First-principles data

When Mg2NbN3 (#2) is calculated with r2SCAN, the unit-cell volume (Z = 2) is 125.6 Å³. When PbTiSiO5 (#15) is calculated with r2SCAN, the unit-cell volume (32 atoms) is 397.8 Å³. When Ba2ZrSnO6 (#123) is calculated with PBEsol, the unit-cell volume (Z = 1) is 144.3 Å³. We ran PBEsol on AlGaPAs (P-4m2) and found that its unit-cell volume is 172.0 Å³, its number of formula units Z is 2 and its volume per atom is 21.50 Å³. When A15 Nb3Ir is calculated with PBE, the unit-cell volume (Z = 2) is 137.5 Å³ and the volume per atom is 17.19 Å³. When C26H39Cl2DyN2O4 (#5) is calculated with r2SCAN+rVV10, the unit-cell volume (148 atoms) is 1317 Å³ and the volume per atom is 8.900 Å³. We ran GFN1-xTB (tight binding) on Mo4SSe7 (#156) (remark: doubtful: it relaxed to a cell whose proportions differ from the given one's by over 8%) and found that its unit-cell volume (12 atoms) is 239.5 Å³. We ran r2SCAN on Mn3Cu2Mg3 (Immm) and found that its unit-cell volume (Z = 2) is 259.8 Å³ and its volume per atom is 16.24 Å³. We ran r2SCAN on As4Te3 (#166) and found that its unit-cell volume (hexagonal axes, Z = 3) is 560.0 Å³. We ran LDA on Na2Ga2S3Se (#5) and found that its unit-cell volume is 357.4 Å³, its number of atoms in the cell is 16 and its volume per atom is 22.34 Å³. When CuCl (P-43m) is calculated with r2SCAN, the unit-cell volume is 153.3 Å³, the number of formula units Z is 4 and the volume per atom is 19.16 Å³. When Bi2MnTe4 (R-3m) is calculated with BLYP (remark: it relaxed far from the starting structure), the unit-cell volume (hexagonal axes, Z = 3) is 1033 Å³. When Cr12Sn3Si (#202) is calculated with MACE-MPA-0 (machine-learned potential), the unit-cell volume (64 atoms) is 841.0 Å³ and the volume per atom is 13.14 Å³. When Mg2Rh3Sb (#164) is calculated with r2SCAN, the unit-cell volume is 91.44 Å³ and the number of formula units Z is 1. When IrPt3Ni4Si8 (Pm) is calculated with PBE, the unit-cell volume is 221.2 Å³ and the number of atoms in the cell is 16. We ran CHGNet 0.3.0+D3(BJ) (machine-learned potential) on Sc2InN3 (#164) and found that its unit-cell volume is 69.40 Å³ and its number of atoms in the cell is 6. We ran PBE on Na2TaNbO6 (#123) and found that its unit-cell volume (10 atoms) is 125.8 Å³. We ran r2SCAN+SOC on Tl2PdHgI6 (#12) and found that its unit-cell volume (Z = 2) is 812.2 Å³. We ran r2SCAN+U+rVV10 on Rb2NaMoCl6 (#225) and found that its unit-cell volume is 1074 Å³, its number of formula units Z is 4 and its volume per atom is 26.85 Å³. We ran HSE06 on Zr6CuTe2 (#189) and found that its unit-cell volume (9 atoms) is 191.6 Å³. When InGa3Al6As6Sb4 (C2) is calculated with HSE06, the unit-cell volume is 1035 Å³ and the number of formula units Z is 2. We ran HSE06 on dimolybdenum carbide (Mo2C) (#162) and found that its unit-cell volume is 109.7 Å³, its number of atoms in the cell is 9 and its volume per atom is 12.19 Å³. We ran HSE06 on HfTaSi2C4 (#156) and found that its unit-cell volume is 101.3 Å³ and its number of formula units Z is 1. When Zr5S2 (#15) is calculated with PBEsol, the unit-cell volume is 529.8 Å³ and the number of atoms in the cell is 28. When LaNiSiN (#129) is calculated with PET-OMAD-S (machine-learned potential), the unit-cell volume is 120.4 Å³, the number of formula units Z is 2 and the volume per atom is 15.05 Å³. We ran r2SCAN on Hf3Ni2Be7 (#166) and found that its unit-cell volume (hexagonal axes) is 426.6 Å³, its number of atoms in the cell is 36 and its volume per atom is 11.85 Å³. When Na2UF8 (#139) is calculated with PBEsol+SOC, the unit-cell volume is 326.4 Å³ and the number of atoms in the cell is 22. When TaSiC2 (#156) is calculated with MACE-MPA-0 (machine-learned potential), the unit-cell volume (Z = 1) is 50.28 Å³. We ran PBE on HfSi7C8 (#156) and found that its unit-cell volume is 179.4 Å³ and its number of atoms in the cell is 16. When MgHg2Be2S5 (#44) is calculated with r2SCAN, the unit-cell volume is 404.3 Å³, the number of formula units Z is 2 and the volume per atom is 20.21 Å³. When inverse spinel ferroferric oxide is calculated with PBEsol, the unit-cell volume is 564.9 Å³, the number of formula units Z is 8 and the volume per atom is 10.09 Å³. We ran PBEsol on GaAl2As3 (P63mc) and found that its unit-cell volume (Z = 2) is 273.4 Å³.